Within r2SCAN+rVV10, GaONH2 [Pmm2, no. 25] is found to have a total spin moment per formula unit of 0.00 μB.
Fe7V6 [R-3m] was studied in DFT-PBEsol (remark: doubtful), where its total spin moment per formula unit equals 3.79 μB.
SnFeAg2S4 [Fmm2, no. 42] was studied in DFT (LDA), where its total spin moment per formula unit equals 0.00 μB.
Within DFT-PBEsol, VSiC2 [Pm, no. 6] is found to have a total spin moment per formula unit of 0.18 μB.
H2InTiO4 [Pm, no. 6] was studied in DFT-PBE (remark: another spin order may be lower), where its total spin moment per formula unit equals 0.95 μB.
Cr3O8 [C2/m, no. 12] was studied in r2SCAN+U+rVV10, where its total spin moment per formula unit equals 0.00 μB.
Ir6BaB4 [P6/mmm, no. 191] was studied in DFT (r2SCAN), where its total spin moment per formula unit equals 0.00 μB.
Zn8Ni4Sc [I4/mmm, no. 139] was studied in DFT-PBE, where its total spin moment per formula unit equals 0.00 μB.
Al3Fe2Si [Fd-3m, no. 227] was studied in DFT (r2SCAN), where its total spin moment per formula unit equals 0.00 μB.
Within BLYP, Rh2GdSi2 [I4/mmm, no. 139] (remark: in its own antiferromagnetic order) is found to have a total spin moment per formula unit of 0.00 μB.
Pt8K2Rb [P63/mmc, no. 194] was studied in DFT (r2SCAN), where its total spin moment per formula unit equals 0.00 μB.
Within r2SCAN+U+rVV10, Mo2Ru2Sc2CdMgBa8O24 [Pmm2, no. 25] is found to have a total spin moment per formula unit of 0.00 μB.
Within DFT (r2SCAN), LiGe [P2/m, no. 10] is found to have a total spin moment per formula unit of 0.00 μB.
Within DFT-PBEsol, Ca2Ru3Rh3B4 [P6/mmm] is found to have a total spin moment per formula unit of 0.00 μB.
bcc TeF6 [Im-3m] was studied in DFT (r2SCAN), where its total spin moment per formula unit equals 0.00 μB.
BaNi2Cl6 [Pbcn] was studied in r2SCAN+U, where its total spin moment per formula unit equals 0.00 μB.